Simulation summary

crystal; symmetry; case; measured; method; remark; result
Hf4C3N; Pm-3m; -; -; DFT-r2SCAN; -; "5d-projected local density of states at the Fermi level per eV per hafnium atom 0.19; 2p-projected local density of states at the Fermi level per eV per carbon atom 0.13; 2p-projected local density of states at the Fermi level per eV per nitrogen atom 0.071"
NaY2MgIrH12; R3m; -; -; r²SCANh; -; magnetization M 0.00 Bohr magnetons per atom
CrAl4; I4/m; -; -; DFT-r2SCAN; -; "ε1 at 633 nm -4.6; imaginary permittivity ε″ at 633 nm 35"
W2Si; I4/mcm; neutral C_{i}, 24-atom cell; -; DFT-PBEsol; -; electronic density of states near the Fermi level (within about 0.4 eV) 0.531 states/eV per atom
Ni2AgAl3; P3m1; -; -; DFT (LDA); -; electronic density of states near the Fermi level (within about 0.4 eV) 0.499 states/eV per atom
chalcostibite CuSbS2; -; -; band gap = 1.5 eV (approximate); r²SCAN+rVV10; -; calculated bandgap 0.98 eV
TaNbFe; Imma; -; -; HISS; -; calculated bandgap 0.00 eV
MgGaAl3; P21/m; -; -; DFT-r2SCAN; -; calculated bandgap 0.00 eV
alpha-SmB3O6; -; electron transport; -; DFT-HSE06; -; "maximum PF/τ at 300 K 20 ×10¹⁰ W/(m K² s); maximum PF/τ at 600 K 33 ×10¹⁰ W/(m K² s); maximum PF/τ at 900 K 40 ×10¹⁰ W/(m K² s)"
Y2RuPt3Ge4; P-4m2; -; -; DFT-r2SCAN; -; "minimum platinum–germanium bond distance d_min 2.44 Å; minimum ruthenium–germanium bond distance d_min 2.48 Å; minimum yttrium–platinum bond distance d_min 3.19 Å"
SrLaGa2; P21/m; -; -; r²SCAN+SOC; -; electronic density of states near the Fermi level (within about 0.2 eV) 0.579 states/eV per atom
NaV2O5; Pmn21; -; -; r²SCAN+U; -; "bulk/shear modulus ratio 1.52; longitudinal elastic wave velocity (vl) 5.54 km s⁻¹; speed of sound (transverse waves) 3.28 km s⁻¹; Debye-averaged speed of sound 3.63 km s⁻¹; Debye temperature 469 K; minimum lattice thermal conductivity 1.3 W/m·K"
Sc3PTe; P21/m; (010) surface plane, 5.8 Å film; -; DFT-r2SCAN; -; surface formation energy 1.30 J/m^2
Nb3Mo3RuIr; Pmm2; -; -; DFT-PBEsol; doubtful; ρ(300 K) 88.8 μΩ·cm
chlorothionite (K2Cu(SO4)Cl2); -; -; -; DFT-r2SCAN; -; spontaneous magnetization 0.061 T
In3GaAsSb3; R3m; +0.8% biaxial strain in the (10-10) plane; -; DFT-PBEsol; -; "E_strain 0.959 meV/atom; average in-plane stress (σxx + σyy)/2 (tensile > 0) 0.647 GPa"
AgInAl4Te8; C2; -; -; r²SCAN+rVV10; -; "average net Bader charge per Ag atom 0.12 e; average net Bader charge per In atom 0.83 e; average net Bader charge per Al atom 1.97 e; average net Bader charge per Te atom -1.10 e"
V3MoMn2; P4/mmm; -; -; DFT-r2SCAN; -; "average net Bader charge per V atom 0.60 e; average net Bader charge per Mo atom -0.74 e; average net Bader charge per Mn atom -0.53 e"
Ta14WMo; P4/mmm; -; -; DFT-r2SCAN; -; "R(450 nm) 45 %; R(550 nm) 42 %; R(633 nm) 46 %; R(650 nm) 48 %"
Sr3Ti2VO8; P-3m1; -; -; r²SCAN+U; -; mean atomic spin moment of vanadium including its induced spin density 3 Bohr magnetons
Ag(110)/1L-HfS2 junction; -; -; -; r²SCAN+rVV10; -; "work of adhesion W_adh for rigid separation 0.826 J/m^2; sheet-to-surface distance 2.342 Å; contact work function 4.115 eV; change in vacuum level upon adsorption of the 2D material 0.919 eV"
Co(0001) on Ta2C(0001) (anti-CdI2 structure); -; -; -; r²SCAN+rVV10; this method failed its lab check; "work of separation W_sep 5.36 J/m^2; Wad (capped at 2γ_metal) 5.10 J/m^2; Young's contact angle 0 deg"
Ba3Pb2TeO9; P-1; -; -; DFT-r2SCAN; -; "occupation n_5s per Te atom 0.7; tellurium 5s band centre (filled states only, valence band top at zero) -9.91 eV; occupation n_5p per Te atom 1.3; tellurium 5p band centre (filled states only, valence band top at zero) -5.73 eV; occupation n_2p per O atom 5.1; oxygen 2p band centre (filled states only, valence band top at zero) -2.70 eV"
LaY2In9; P4/mmm; Sc_{Y}, 1 in 4; -; DFT-r2SCAN; -; ΔE_sub 0.60 eV
YScBiTe; R3m; -; -; r²SCAN+rVV10; -; "CIELAB lightness L* 67; CIELAB red-green coordinate a* 4; b* value 0.00; C* (CIELAB color) 4"
ErRh2Ge2; I4/mmm; -; -; DFT-r2SCAN; -; "CIELAB lightness L* 76; CIELAB red-green coordinate a* 0.00; b* value 7; C* (CIELAB color) 7"
Na3TlCl6; C2; -; -; r²SCAN+rVV10; -; energy offset between the first and second valence bands 0.02 eV
MgAg6Al3; P21/m; -; -; DFT-r2SCAN; -; "⟨V_Bader⟩(Mg) 6.3 Å³; ⟨V_Bader⟩(Ag) 21.2 Å³; ⟨V_Bader⟩(Al) 11.1 Å³"
BaPbCu2F8; I422; -; -; r²SCAN shifted to the HSE06 gap; -; "direct-transition absorption onset at α = 1 × 10⁴ cm⁻¹ 4.86 eV; calculated absorption onset relative to the band gap 0.05 eV; direct-transition absorption onset at α = 10 × 10⁴ cm⁻¹ 4.88 eV; linear absorption coefficient (direct transitions, 589 nm) 0.00 per μm; ideal solar cell efficiency for a 0.5 μm thick absorber with direct absorption only 0.0 %"
BiGaO3; R3c; hole-type charge carriers; -; r²SCAN + spin-orbit coupling; -; "Seebeck coefficient (1e+18 cm⁻³ doping, 600 K) 830 μV K⁻¹; Seebeck coefficient (1e+19 cm⁻³ doping, 600 K) 632 μV K⁻¹; Seebeck coefficient (1e+20 cm⁻³ doping, 600 K) 434 μV K⁻¹; Seebeck coefficient (1e+21 cm⁻³ doping, 600 K) 238 μV K⁻¹"
Sr4As2Se; Fd-3m; -; -; r²SCAN+rVV10; -; bulk modulus B 33 GPa
Mg2IrIn; P4/mmm; -; -; DFT-r2SCAN; -; "occupation n_5d per Ir atom 8.6; barycentre of the filled part of the Ir 5d band referenced to the Fermi energy -2.23 eV; occupation n_5s per In atom 1.4; barycentre of the filled part of the In 5s band referenced to the Fermi energy -5.53 eV; occupation n_5p per In atom 2.6; barycentre of the filled part of the In 5p band referenced to the Fermi energy -3.18 eV"